Computed values

compound	space group	method	result
Sc$_{4}$SnGe$_{2}$	I$\bar{4}$2d, #122	DFT-r2SCAN	interband part of Im ε(ω) at a photon energy of 3 eV 13; interband part of Im ε(ω) at a photon energy of 5 eV 9.0
BaPd$_{2}$Zn$_{5}$	Immm, #71	DFT-r2SCAN	interband part of Im ε(ω) at a photon energy of 0.5 eV 115; interband part of Im ε(ω) at a photon energy of 0.75 eV 64; interband part of Im ε(ω) at a photon energy of 1 eV 43; interband part of Im ε(ω) at a photon energy of 1.25 eV 35; interband part of Im ε(ω) at a photon energy of 1.5 eV 31; interband part of Im ε(ω) at a photon energy of 2 eV 11
NiIrSn$_{2}$	P$\bar{3}$m1, #164	DFT-r2SCAN	interband part of Im ε(ω) at a photon energy of 3 eV 9.0; interband part of Im ε(ω) at a photon energy of 5 eV 11
Fe$_{2}$PtCu	I4/mmm, #139	DFT-r2SCAN	interband part of Im ε(ω) at a photon energy of 3 eV 13; interband part of Im ε(ω) at a photon energy of 5 eV 7.0
LaAuSb$_{2}$	P4/nmm, #129	r2SCAN+rVV10	interband part of Im ε(ω) at a photon energy of 3 eV 15; interband part of Im ε(ω) at a photon energy of 5 eV 6.7
Y3Au8Al3	C2/m	DFT-r2SCAN	interband part of Im ε(ω) at a photon energy of 3 eV 8.3; interband part of Im ε(ω) at a photon energy of 5 eV 7.6
AuGe	P6$_{3}$/mmc, #194	DFT-r2SCAN	interband part of Im ε(ω) at a photon energy of 0.5 eV 18; interband part of Im ε(ω) at a photon energy of 0.75 eV 28; interband part of Im ε(ω) at a photon energy of 1 eV 38; interband part of Im ε(ω) at a photon energy of 1.25 eV 46; interband part of Im ε(ω) at a photon energy of 1.5 eV 49; interband part of Im ε(ω) at a photon energy of 2 eV 27
LaRh$_{4}$In	F$\bar{4}$3m, #216	DFT-r2SCAN	interband part of Im ε(ω) at a photon energy of 0.5 eV 103; interband part of Im ε(ω) at a photon energy of 0.75 eV 65; interband part of Im ε(ω) at a photon energy of 1 eV 44; interband part of Im ε(ω) at a photon energy of 1.25 eV 39; interband part of Im ε(ω) at a photon energy of 1.5 eV 33; interband part of Im ε(ω) at a photon energy of 2 eV 26
Sr$_{3}$Mg$_{7}$Ag$_{2}$	R$\bar{3}$m, #166	DFT-r2SCAN	interband part of Im ε(ω) at a photon energy of 0.5 eV 93; interband part of Im ε(ω) at a photon energy of 0.75 eV 47; interband part of Im ε(ω) at a photon energy of 1 eV 35; interband part of Im ε(ω) at a photon energy of 1.25 eV 17; interband part of Im ε(ω) at a photon energy of 1.5 eV 11; interband part of Im ε(ω) at a photon energy of 2 eV 6.0
PdAu$_{3}$Zn$_{2}$	C2/m, #12	DFT-r2SCAN	interband part of Im ε(ω) at a photon energy of 3 eV 6.9; interband part of Im ε(ω) at a photon energy of 5 eV 5.0
Fe$_{6}$Ge$_{2}$Si	P$\bar{6}$2m, #189	DFT-r2SCAN	interband part of Im ε(ω) at a photon energy of 3 eV 12; interband part of Im ε(ω) at a photon energy of 5 eV 9.0
ScMg$_{6}$Zn$_{6}$	Immm, #71	DFT-r2SCAN	interband part of Im ε(ω) at a photon energy of 0.5 eV 98; interband part of Im ε(ω) at a photon energy of 0.75 eV 76; interband part of Im ε(ω) at a photon energy of 1 eV 52; interband part of Im ε(ω) at a photon energy of 1.25 eV 51; interband part of Im ε(ω) at a photon energy of 1.5 eV 48; interband part of Im ε(ω) at a photon energy of 2 eV 31
Sc2Rh2O7	Fd-3m	DFT-r2SCAN	interband part of Im ε(ω) at a photon energy of 0.5 eV 17; interband part of Im ε(ω) at a photon energy of 0.75 eV 6.3; interband part of Im ε(ω) at a photon energy of 1 eV 2.8; interband part of Im ε(ω) at a photon energy of 1.25 eV 1.9; interband part of Im ε(ω) at a photon energy of 1.5 eV 0.42; interband part of Im ε(ω) at a photon energy of 2 eV 0.45
Mg$_{4}$TiZn$_{5}$	P4/mmm, #123	DFT-r2SCAN	interband part of Im ε(ω) at a photon energy of 0.5 eV 136; interband part of Im ε(ω) at a photon energy of 0.75 eV 75; interband part of Im ε(ω) at a photon energy of 1 eV 62; interband part of Im ε(ω) at a photon energy of 1.25 eV 47; interband part of Im ε(ω) at a photon energy of 1.5 eV 33; interband part of Im ε(ω) at a photon energy of 2 eV 31
CaPd$_{4}$Pt$_{2}$	I4/mmm, #139	DFT-r2SCAN	interband part of Im ε(ω) at a photon energy of 0.5 eV 79; interband part of Im ε(ω) at a photon energy of 0.75 eV 34; interband part of Im ε(ω) at a photon energy of 1 eV 31; interband part of Im ε(ω) at a photon energy of 1.25 eV 25; interband part of Im ε(ω) at a photon energy of 1.5 eV 22; interband part of Im ε(ω) at a photon energy of 2 eV 15
W$_{3}$Al	Cmmm, #65	DFT-r2SCAN	interband part of Im ε(ω) at a photon energy of 3 eV 19; interband part of Im ε(ω) at a photon energy of 5 eV 19
Zr3IrCu2	Cmmm	DFT-r2SCAN	interband part of Im ε(ω) at a photon energy of 3 eV 9.3; interband part of Im ε(ω) at a photon energy of 5 eV 12
Pd$_{2}$Au$_{8}$In	C2/m, #12	DFT-r2SCAN	interband part of Im ε(ω) at a photon energy of 0.5 eV 47; interband part of Im ε(ω) at a photon energy of 0.75 eV 19; interband part of Im ε(ω) at a photon energy of 1 eV 11; interband part of Im ε(ω) at a photon energy of 1.25 eV 9.5; interband part of Im ε(ω) at a photon energy of 1.5 eV 11; interband part of Im ε(ω) at a photon energy of 2 eV 12
YPd2Au8	C2/m	DFT-r2SCAN	interband part of Im ε(ω) at a photon energy of 0.5 eV 91; interband part of Im ε(ω) at a photon energy of 0.75 eV 52; interband part of Im ε(ω) at a photon energy of 1 eV 32; interband part of Im ε(ω) at a photon energy of 1.25 eV 27; interband part of Im ε(ω) at a photon energy of 1.5 eV 23; interband part of Im ε(ω) at a photon energy of 2 eV 17
Sr$_{2}$PdCuP$_{2}$	P$\bar{6}$m2, #187	DFT-r2SCAN	interband part of Im ε(ω) at a photon energy of 0.5 eV 8.8; interband part of Im ε(ω) at a photon energy of 0.75 eV 1.6; interband part of Im ε(ω) at a photon energy of 1 eV 13; interband part of Im ε(ω) at a photon energy of 1.25 eV 4.8; interband part of Im ε(ω) at a photon energy of 1.5 eV 6.2; interband part of Im ε(ω) at a photon energy of 2 eV 6.6
MgPd$_{14}$Bi	P4/mmm, #123	DFT-r2SCAN	interband part of Im ε(ω) at a photon energy of 3 eV 10; interband part of Im ε(ω) at a photon energy of 5 eV 5.4
Hf$_{6}$NiAl$_{2}$	P$\bar{6}$2m, #189	DFT-r2SCAN	interband part of Im ε(ω) at a photon energy of 0.5 eV 45; interband part of Im ε(ω) at a photon energy of 0.75 eV 32; interband part of Im ε(ω) at a photon energy of 1 eV 21; interband part of Im ε(ω) at a photon energy of 1.25 eV 19; interband part of Im ε(ω) at a photon energy of 1.5 eV 18; interband part of Im ε(ω) at a photon energy of 2 eV 21
MoNi4Pd	F-43m	DFT-r2SCAN	interband part of Im ε(ω) at a photon energy of 0.5 eV 89; interband part of Im ε(ω) at a photon energy of 0.75 eV 95; interband part of Im ε(ω) at a photon energy of 1 eV 84; interband part of Im ε(ω) at a photon energy of 1.25 eV 66; interband part of Im ε(ω) at a photon energy of 1.5 eV 51; interband part of Im ε(ω) at a photon energy of 2 eV 37
TaRhGe	P$\bar{6}$m2, #187	DFT-r2SCAN	interband part of Im ε(ω) at a photon energy of 0.5 eV 54; interband part of Im ε(ω) at a photon energy of 0.75 eV 31; interband part of Im ε(ω) at a photon energy of 1 eV 23; interband part of Im ε(ω) at a photon energy of 1.25 eV 25; interband part of Im ε(ω) at a photon energy of 1.5 eV 33; interband part of Im ε(ω) at a photon energy of 2 eV 26